Calculated properties

crystal, space group, system, functional, remark, result
Ru2ScBa3O9, No. 164, -, r2SCAN meta-GGA, -, mean Bader basin volume V_Bader of Ba 20.9 Å³; mean Bader basin volume V_Bader of Sc 8.2 Å³; mean Bader basin volume V_Bader of Ru 10.1 Å³; mean Bader basin volume V_Bader of O 12.0 Å³
YPd4In6, I-42m, -, r2SCAN meta-GGA, -, Fermi-level DOS projected onto Y 4d orbitals (per eV per Y atom) 0.52; Fermi-level DOS projected onto Pd 4d orbitals (per eV per Pd atom) 0.15; Fermi-level DOS projected onto In 5s orbitals (per eV per In atom) 0.037; Fermi-level DOS projected onto In 5p orbitals (per eV per In atom) 0.34
ZnPd2Sc, No. 225, -, r2SCAN meta-GGA, -, position of the reflectivity dip 460 nm; reflectivity at the dip 34 %
Ag2AsS3, No. 44, -3% biaxial strain in the (100) plane, TM, doubtful: it relaxed to a cell whose proportions differ from the given one's by over 8%, D(E) averaged from about 0.2 eV below to about 0.2 eV above EF 0.596 states/eV per atom; ΔE vs. the undeformed cell 9.123 meV per atom; ⟨σ∥⟩ (tension positive) -2.218 GPa